rhombohedral LiYSSe (space group R3m) was studied in r2SCAN meta-GGA, where its conventional cell volume (hexagonal axes) equals 260.0 Å³ and its number of formula units Z equals 3.